DFT results

r2SCAN+rVV10 run on BaAg4Te3 (space group Cmcm), (011) surface (remark: perhaps lowered by a distortion) finished: surface energy = 0.39 J/m2
HISS run on Mg5P4Sr(11-20) slab (space group P-3m1, No. 164), 4.2 Å film (remark: doubtful: it includes the strain energy of another functional's geometry) finished: surface energy = 0.84 J/m2
r2SCAN run on Ge2Ni2Y(103) slab (space group I4/mmm, No. 139), top layer Ni, then Ge finished: surface energy = 1.21 J/m2
r2SCAN+rVV10 run on Ba7SnBi2O2 (space group I4/mmm), (103) surface, ending in half a plane of Sn over Ba finished: surface energy = 0.73 J/m2
r2SCAN+rVV10 run on ordered Cd0.5Zn0.5S(110) slab (space group Pna21, No. 33) finished: surface energy = 0.59 J/m2
LDA run on α-molybdenum diboride(11-20) slab, 7.5 Å film (remark: doubtful: it includes the strain energy of another functional's geometry) finished: surface energy = 2.94 J/m2
PBEsol run on TaFeGe (space group Pnma), (101) surface, no spin finished: surface energy = 2.36 J/m2
r2SCAN+rVV10 run on As2Ba2Ge(11-1) slab (space group P21/c, No. 14), top layer As, then Ba finished: surface energy = 0.62 J/m2
r2SCAN run on Ba7In3O2(010) slab (space group Cmmm, No. 65) finished: surface energy = 0.43 J/m2
LDA run on LaScAl2 (space group P4/mmm), (110) surface, 7.5 Å film (remark: doubtful: it includes the strain energy of another functional's geometry) finished: surface energy = 1.26 J/m2
MS-PBEl run on BiMg2Pd(110) slab (space group P4/mmm, No. 123), 4.6 Å film (remark: doubtful: it includes the strain energy of another functional's geometry) finished: surface energy = 0.72 J/m2
r2SCAN+rVV10 run on TlBi2Te (space group P4/mmm), (310) surface (remark: perhaps lowered by a distortion) finished: surface energy = 0.38 J/m2